First-principles data

BaBi2 (space group No. 227) by r²SCAN => share of sunlight that a flat surface absorbs 33 %, plasmonic quality −ε1/ε2 at 250 nm 0.44, reflectance at 250 nm 47 %, transmittance of daylight through a film 10 nm thick 34 %, contrast of the reflectance between polarisations at 250 nm 0 points
BaHg2In6 (space group No. 123) by r2SCAN+rVV10 => share of sunlight that a flat surface absorbs 19 %, plasmonic quality −ε1/ε2 at 633 nm 1.28, reflectance at 633 nm 82 %, transmittance of daylight through a film 10 nm thick 16 %, contrast of the reflectance between polarisations at 633 nm 10 points, ratio of the second-greatest to the greatest of the three principal plasma energies 1
HfTe2Se (space group No. 11) by r2SCAN+rVV10 => share of sunlight that a flat surface absorbs 61 %, plasmonic quality −ε1/ε2 at 1550 nm 0.00, reflectance at 1550 nm 26 %, contrast of the reflectance between polarisations at 1550 nm 20 points
SrSb (space group No. 194) by r²SCAN => share of sunlight that a flat surface absorbs 58 %, plasmonic quality −ε1/ε2 at 555 nm 0.00, reflectance at 555 nm 38 %, contrast of the reflectance between polarisations at 555 nm 37 points, ratio of the second-greatest to the greatest of the three principal plasma energies 0.13
Li3Sn (space group No. 166) by r²SCAN => share of sunlight that a flat surface absorbs 51 %, plasmonic quality −ε1/ε2 at 800 nm 0.00, reflectance at 800 nm 26 %, transmittance of daylight through a film 10 nm thick 40 %, contrast of the reflectance between polarisations at 800 nm 22 points, ratio of the second-greatest to the greatest of the three principal plasma energies 0.79
Sc3HfSe5 (space group No. 8) by r2SCAN+rVV10 => share of sunlight that a flat surface absorbs 54 %, plasmonic quality −ε1/ε2 at 633 nm 0.00, reflectance at 633 nm 14 %, transmittance of daylight through a film 200 nm thick 4 %, contrast of the reflectance between polarisations at 633 nm 5 points
NbMo2Al (space group P42/mmc) by r²SCAN => share of sunlight that a flat surface absorbs 38 %, plasmonic quality −ε1/ε2 at 633 nm 0.00, reflectance at 633 nm 57 %, transmittance of daylight through a film 10 nm thick 16 %, contrast of the reflectance between polarisations at 633 nm 2 points, mean ε2 of the transitions between bands from 800 to 2500 nm 59.7
Li2Mg2In (space group R-3m) by r²SCAN => share of sunlight that a flat surface absorbs 28 %, plasmonic quality −ε1/ε2 at 250 nm 3.06, reflectance at 250 nm 79 %, transmittance of daylight through a film 10 nm thick 17 %
Au2Ga2Sb (space group No. 139) by r²SCAN => share of sunlight that a flat surface absorbs 24 %, plasmonic quality −ε1/ε2 at 633 nm 0.88, reflectance at 633 nm 72 %, transmittance of daylight through a film 10 nm thick 18 %, contrast of the reflectance between polarisations at 633 nm 21 points, ratio of the second-greatest to the greatest of the three principal plasma energies 1
CaMgCu (space group No. 62) by r2SCAN+rVV10 => share of sunlight that a flat surface absorbs 23 %, plasmonic quality −ε1/ε2 at 633 nm 1.67, reflectance at 633 nm 80 %, transmittance of daylight through a film 10 nm thick 38 %, contrast of the reflectance between polarisations at 633 nm 2 points, mean ε2 of the transitions between bands from 800 to 2500 nm 39.9
Li2AuBi (space group No. 225) by r²SCAN => share of sunlight that a flat surface absorbs 26 %, plasmonic quality −ε1/ε2 at 300 nm 1.16, reflectance at 300 nm 59 %, transmittance of daylight through a film 10 nm thick 17 %, contrast of the reflectance between polarisations at 300 nm 0 points, ratio of the second-greatest to the greatest of the three principal plasma energies 1
NaPo6Te2 (space group No. 148) by r²SCAN => share of sunlight that a flat surface absorbs 25 %, plasmonic quality −ε1/ε2 at 350 nm 2.17, reflectance at 350 nm 74 %, transmittance of daylight through a film 10 nm thick 20 %, contrast of the reflectance between polarisations at 350 nm 18 points, ratio of the second-greatest to the greatest of the three principal plasma energies 1
ScWC2 (space group R-3m) by r²SCAN => share of sunlight that a flat surface absorbs 50 %, plasmonic quality −ε1/ε2 at 633 nm 0.00, reflectance at 633 nm 42 %, transmittance of daylight through a film 10 nm thick 31 %, contrast of the reflectance between polarisations at 633 nm 11 points, ratio of the second-greatest to the greatest of the three principal plasma energies 1
Mg2In (space group I41/amd) by r²SCAN => share of sunlight that a flat surface absorbs 16 %, plasmonic quality −ε1/ε2 at 300 nm 3.99, reflectance at 300 nm 86 %, transmittance of daylight through a film 10 nm thick 16 %
CaCd2Ge2 (space group No. 139) by r²SCAN => share of sunlight that a flat surface absorbs 47 %, plasmonic quality −ε1/ε2 at 633 nm 0.00, reflectance at 633 nm 49 %, transmittance of daylight through a film 10 nm thick 25 %, contrast of the reflectance between polarisations at 633 nm 28 points
BaAl2Si2 (space group No. 139) by r²SCAN => share of sunlight that a flat surface absorbs 57 %, plasmonic quality −ε1/ε2 at 800 nm 0.00, reflectance at 800 nm 36 %, transmittance of daylight through a film 10 nm thick 25 %, contrast of the reflectance between polarisations at 800 nm 7 points, ratio of the second-greatest to the greatest of the three principal plasma energies 1
MgIr7 (space group No. 225) by r²SCAN => share of sunlight that a flat surface absorbs 21 %, plasmonic quality −ε1/ε2 at 633 nm 0.73, reflectance at 633 nm 75 %, transmittance of daylight through a film 10 nm thick 12 %, contrast of the reflectance between polarisations at 633 nm 0 points, ratio of the second-greatest to the greatest of the three principal plasma energies 1
Sc2HfSe3S (space group No. 38) by r2SCAN+rVV10 => share of sunlight that a flat surface absorbs 61 %, plasmonic quality −ε1/ε2 at 633 nm 0.00, reflectance at 633 nm 11 %, transmittance of daylight through a film 200 nm thick 9 %, contrast of the reflectance between polarisations at 633 nm 5 points
fluorite-type cobalt disilicide by r²SCAN => share of sunlight that a flat surface absorbs 42 %, plasmonic quality −ε1/ε2 at 633 nm 0.00, reflectance at 633 nm 24 %, contrast of the reflectance between polarisations at 633 nm 0 points, ratio of the second-greatest to the greatest of the three principal plasma energies 1
BaTh2Se6 (space group Immm) by r2SCAN+rVV10 => share of sunlight that a flat surface absorbs 62 %, plasmonic quality −ε1/ε2 at 633 nm 0.00, reflectance at 633 nm 37 %, contrast of the reflectance between polarisations at 633 nm 39 points
ThOCl (space group No. 129) by r²SCAN => share of sunlight that a flat surface absorbs 68 %, transmittance of daylight through a film 20 nm thick 61 %
Ca2GaSiC6 (space group P-6m2) by r²SCAN => share of sunlight that a flat surface absorbs 47 %, plasmonic quality −ε1/ε2 at 800 nm 0.84, reflectance at 800 nm 60 %, transmittance of daylight through a film 10 nm thick 53 %, contrast of the reflectance between polarisations at 800 nm 36 points
YAgSn (space group No. 186) by r²SCAN => share of sunlight that a flat surface absorbs 50 %, plasmonic quality −ε1/ε2 at 633 nm 0.00, reflectance at 633 nm 59 %, transmittance of daylight through a film 10 nm thick 18 %, contrast of the reflectance between polarisations at 633 nm 5 points, mean ε2 of the transitions between bands from 800 to 2500 nm 11.8
CaPdIn2 (space group No. 63) by r²SCAN => share of sunlight that a flat surface absorbs 39 %, plasmonic quality −ε1/ε2 at 350 nm 0.55, reflectance at 350 nm 56 %, transmittance of daylight through a film 10 nm thick 28 %, contrast of the reflectance between polarisations at 350 nm 11 points, ratio of the second-greatest to the greatest of the three principal plasma energies 0.87